Simulation summary

| compound | space group | system | theory | result |
|---|---|---|---|---|
| Ruddlesden–Popper Ba3Sn2O7 | - | evaluated at temperature T = 600 K | r2SCAN | wavenumber below which vibrational modes carry 50% of the heat current 57 cm-1; wavenumber below which vibrational modes carry 90% of the heat current 284 cm-1 |
| La3CuGeSe7 | P63 | evaluated at temperature T = 300 K | r²SCAN+rVV10 | wavenumber below which vibrational modes carry 50% of the heat current 33 cm-1; wavenumber below which vibrational modes carry 90% of the heat current 77 cm-1 |
| Mg6TiO8 | Fm-3m | at 300 K | r2SCAN | wavenumber below which vibrational modes carry 50% of the heat current 112 cm-1; wavenumber below which vibrational modes carry 90% of the heat current 288 cm-1 |
| TiMnCoGe | F-43m | evaluated at temperature T = 600 K | r2SCAN | wavenumber below which vibrational modes carry 50% of the heat current 154 cm-1; wavenumber below which vibrational modes carry 90% of the heat current 272 cm-1 |
| BaFe2(SeO3)4 | P2/c | evaluated at temperature T = 300 K | r²SCAN+U | wavenumber below which vibrational modes carry 50% of the heat current 46 cm-1; wavenumber below which vibrational modes carry 90% of the heat current 216 cm-1 |
| LuY7O12 | I212121 | evaluated at temperature T = 600 K | r2SCAN | wavenumber below which vibrational modes carry 50% of the heat current 53 cm-1; wavenumber below which vibrational modes carry 90% of the heat current 115 cm-1 |
| suolunite (Ca2Si2O5(OH)2·H2O) | - | evaluated at temperature T = 300 K | r2SCAN | wavenumber below which vibrational modes carry 90% of the heat current 238 cm-1 |
| hexagonal Mn3Sn | P63/mmc | at 300 K | r2SCAN | wavenumber below which vibrational modes carry 50% of the heat current 85 cm-1; wavenumber below which vibrational modes carry 90% of the heat current 170 cm-1 |
| IrWO6 | P21/c | evaluated at temperature T = 300 K | r2SCAN | wavenumber below which vibrational modes carry 50% of the heat current 92 cm-1; wavenumber below which vibrational modes carry 90% of the heat current 204 cm-1 |
| CaLaAsTe | R3m | evaluated at temperature T = 600 K | r²SCAN+rVV10 | wavenumber below which vibrational modes carry 50% of the heat current 55 cm-1; wavenumber below which vibrational modes carry 90% of the heat current 103 cm-1 |
| CeNF | P4/nmm | at 300 K | r2SCAN | wavenumber below which vibrational modes carry 50% of the heat current 105 cm-1; wavenumber below which vibrational modes carry 90% of the heat current 393 cm-1 |
| BaTaSbO6 | P-31c | evaluated at temperature T = 600 K | r2SCAN | wavenumber below which vibrational modes carry 50% of the heat current 56 cm-1; wavenumber below which vibrational modes carry 90% of the heat current 220 cm-1 |
| BaAl(BO3)F2 (BABF) | P-62c | evaluated at temperature T = 600 K | r2SCAN | wavenumber below which vibrational modes carry 50% of the heat current 67 cm-1; wavenumber below which vibrational modes carry 90% of the heat current 459 cm-1 |
| MgHfN2 | Pnma | at 300 K | r2SCAN | wavenumber below which vibrational modes carry 50% of the heat current 61 cm-1; wavenumber below which vibrational modes carry 90% of the heat current 135 cm-1 |
| Zn2GeSiAs4 | I-42m | evaluated at temperature T = 300 K | r2SCAN | wavenumber below which vibrational modes carry 50% of the heat current 50 cm-1; wavenumber below which vibrational modes carry 90% of the heat current 107 cm-1 |
| RbNa7Co2O6 | C2/m | evaluated at temperature T = 300 K | r²SCAN+U | wavenumber below which vibrational modes carry 50% of the heat current 83 cm-1; wavenumber below which vibrational modes carry 90% of the heat current 287 cm-1 |
| Ba2WO5 | Pnma | evaluated at temperature T = 300 K | r2SCAN | wavenumber below which vibrational modes carry 50% of the heat current 57 cm-1; wavenumber below which vibrational modes carry 90% of the heat current 346 cm-1 |
| γ-Si3N4 | Fd-3m | at 600 K | r2SCAN | wavenumber below which vibrational modes carry 50% of the heat current 192 cm-1; wavenumber below which vibrational modes carry 90% of the heat current 503 cm-1 |
| La6NiGe2S14 | P3 | evaluated at temperature T = 600 K | r2SCAN | wavenumber below which vibrational modes carry 50% of the heat current 35 cm-1; wavenumber below which vibrational modes carry 90% of the heat current 66 cm-1 |
| Pr4O4Se3 | Amm2 | evaluated at temperature T = 600 K | r2SCAN | wavenumber below which vibrational modes carry 50% of the heat current 55 cm-1; wavenumber below which vibrational modes carry 90% of the heat current 309 cm-1 |
| scheelite-type calcium tungstate | - | evaluated at temperature T = 600 K | r2SCAN | wavenumber below which vibrational modes carry 50% of the heat current 61 cm-1; wavenumber below which vibrational modes carry 90% of the heat current 335 cm-1 |
| double perovskite La2MgPtO6 | - | evaluated at temperature T = 600 K | r2SCAN | wavenumber below which vibrational modes carry 50% of the heat current 53 cm-1; wavenumber below which vibrational modes carry 90% of the heat current 155 cm-1 |
| Sc2TeO6 (scandium tellurate) | P321 | evaluated at temperature T = 300 K | r2SCAN | wavenumber below which vibrational modes carry 50% of the heat current 63 cm-1; wavenumber below which vibrational modes carry 90% of the heat current 141 cm-1 |
| MnSnGeO6 | P42nm | at 600 K | r²SCAN+U | wavenumber below which vibrational modes carry 50% of the heat current 94 cm-1; wavenumber below which vibrational modes carry 90% of the heat current 244 cm-1 |